Calculated properties

| Formula | Space group | Case | Theory | Result |
|---|---|---|---|---|
| tetragonal Mn2NiGa | I-4m2 | - | r2SCAN meta-GGA | ΔEf -0.26 eV/atom |
| Y3Mg3CuAuGa | P-6 | - | r2SCAN meta-GGA | small-sphere absorption in water over the 400–700 nm range 22 μm²/μm³; small-sphere absorption in water over the 700–1350 nm range 5.3 μm²/μm³ |
| Ca2Ni3AuGe4 | P-4m2 | - | r2SCAN meta-GGA | mean atoms-in-molecules (AIM) charge on Ca 1.40 e; mean atoms-in-molecules (AIM) charge on Ni -0.39 e; mean atoms-in-molecules (AIM) charge on Au -0.86 e; mean atoms-in-molecules (AIM) charge on Ge -0.20 e |
| La7Pt2Ge2 | Imm2 | - | r2SCAN meta-GGA | minimum La–Pt interatomic distance 2.88 Å; minimum La–Ge interatomic distance 3.09 Å |
| BaCrF6 | Fm-3m | parallel spins | optPBE-vdW | magnetic moment 0.25 Bohr magnetons per atom |
| MgSn2O5 | Cmcm | substitutional N on the O site (N_O), 8f site, fractional coordinates 0, 0.31, 0.06 | r²SCAN with HSE06 band edges | unpaired electron count at charge +1 0.00; unpaired electron count at charge 0 1; unpaired electron count at charge -1 0.00 |
| CeAc3O6 | R-3 | - | r²SCAN+U | cell volume per atom 19.9 A^3/atom |
| CaZnFe(AsO4)2(O2) | P-1 | - | r²SCAN+U | Fe a-axis RMS displacement at 298 K 0.088 Å; b-axis RMS displacement of Fe at 298 K 0.073 Å; rms displacement of Fe along c at 298 K 0.090 Å; As a-axis RMS displacement at 298 K 0.076 Å; b-axis RMS displacement of As at 298 K 0.074 Å; rms displacement of As along c at 298 K 0.078 Å |